Computed values

* orthorhombic iron niobium telluride (FeNbTe₂) (Pmna): r2SCAN+rVV10 magnetic moment 0.5 μB/atom
* monoclinic barium zirconium telluride (Ba₂ZrTe₄) (P2₁/m): r2SCAN+rVV10 minimum Zr–Te interatomic distance 2.72 angstrom, minimum Ba–Te interatomic distance 3.47 angstrom
* tetragonal tantalum iridium aluminum antimonide (Ta₂Ir₂AlSb) (I-42d): r²SCAN E(VB) − E(VB−1) 0.00 eV
* K2NaInP2 (Ibam), at 300 K: r2SCAN+rVV10 3rd-order/2nd-order force ratio in percent for thermal displacements with classical statistics 23, 4ph percentage of the scattering rate of heat-carrying modes 10, percentage contribution of tunneling to thermal conductivity 7
* amorphous Ge30Te26S24Se20: r2SCAN with HSE06's shift (remark: a learned potential made the glass) index of refraction (n) for 1550 nm light 2.854
* Y5TaN6 (C2/m): r²SCAN ρλ figure of merit along the worst transport axis 19.9 ×10⁻¹⁶ Ω m²
* hexagonal intermetallic AuGa₅ (P-62m): r²SCAN lowest Γ-point phonon frequency excluding acoustic modes (imaginary reported as negative) -52.08 cm-1
* wurtzite AlN (P63mc), Ge on Al's site next to O on N's site: HSE06 net spin magnetic moment m_s at defect charge +2 0 Bohr magnetons, net spin magnetic moment m_s at defect charge 0 0 Bohr magnetons, net spin magnetic moment m_s at defect charge -2 0 Bohr magnetons